Calculated properties

## trigonal Na$_{5}$Al(PO$_{4}$)$_{2}$F$_{2}$ (space group P$\bar{3}$, trigonal)
r²SCAN results
1D u$_{rms}$(Na) at 298 K: 0.115 Å
1D u$_{rms}$(Al) at 298 K: 0.070 Å
1D u$_{rms}$(P) at 298 K: 0.071 Å
1D u$_{rms}$(O) at 298 K: 0.103 Å
1D u$_{rms}$(F) at 298 K: 0.092 Å

## rhombohedral CoGeF$_{6}$ (space group R$\bar{3}$, rhombohedral)
r²SCAN+U results
1D u$_{rms}$(Co) at 298 K: 0.085 Å
1D u$_{rms}$(Ge) at 298 K: 0.077 Å
1D u$_{rms}$(F) at 298 K: 0.108 Å

## Ti2S (space group Pnnm)
r²SCAN results
1D u$_{rms}$(Ti) at 298 K: 0.063 Å
1D u$_{rms}$(S) at 298 K: 0.064 Å

## monoclinic MnPtAsO$_{6}$ (space group C2/c, monoclinic)
r²SCAN+U results
1D u$_{rms}$(Mn) at 298 K: 0.064 Å
1D u$_{rms}$(Pt) at 298 K: 0.053 Å
1D u$_{rms}$(As) at 298 K: 0.056 Å
1D u$_{rms}$(O) at 298 K: 0.071 Å

## tetragonal YNiB$_{4}$ (space group I4/mmm, tetragonal)
r²SCAN results
1D u$_{rms}$(Y) at 298 K: 0.062 Å
1D u$_{rms}$(Ni) at 298 K: 0.057 Å
1D u$_{rms}$(B) at 298 K: 0.064 Å

## orthorhombic SrYO(BO$_{3}$) (space group Pnma, orthorhombic)
r²SCAN results
1D u$_{rms}$(Sr) at 298 K: 0.079 Å
1D u$_{rms}$(Y) at 298 K: 0.072 Å
1D u$_{rms}$(B) at 298 K: 0.077 Å
1D u$_{rms}$(O) at 298 K: 0.090 Å

## rhombohedral SrTi(BO$_{3}$)$_{2}$ (space group R$\bar{3}$, rhombohedral)
r²SCAN results
1D u$_{rms}$(Sr) at 298 K: 0.094 Å
1D u$_{rms}$(Ti) at 298 K: 0.070 Å
1D u$_{rms}$(B) at 298 K: 0.076 Å
1D u$_{rms}$(O) at 298 K: 0.092 Å

## orthorhombic Y$_{3}$NS$_{3}$ (space group Pnma, orthorhombic)
r²SCAN results
1D u$_{rms}$(Y) at 298 K: 0.081 Å
1D u$_{rms}$(N) at 298 K: 0.080 Å
1D u$_{rms}$(S) at 298 K: 0.088 Å

## MnRh (space group Pm-3m)
r²SCAN results
1D u$_{rms}$(Mn) at 298 K: 0.076 Å
1D u$_{rms}$(Rh) at 298 K: 0.077 Å

## tetragonal Cd$_{2}$TeS (space group P$\bar{4}$m2, tetragonal)
r²SCAN+rVV10 results
1D u$_{rms}$(Cd) at 298 K: 0.148 Å
1D u$_{rms}$(Te) at 298 K: 0.130 Å
1D u$_{rms}$(S) at 298 K: 0.126 Å

## hexagonal CsNiI$_{3}$ (space group P6$_{3}$/mmc, hexagonal)
r²SCAN+U+rVV10 results
1D u$_{rms}$(Cs) at 298 K: 0.187 Å
1D u$_{rms}$(Ni) at 298 K: 0.138 Å
1D u$_{rms}$(I) at 298 K: 0.149 Å

## cubic Sr$_{4}$Mg$_{6}$F$_{19}$ (space group I23, cubic)
r²SCAN results
1D u$_{rms}$(Sr) at 298 K: 0.108 Å
1D u$_{rms}$(Mg) at 298 K: 0.088 Å
1D u$_{rms}$(F) at 298 K: 0.117 Å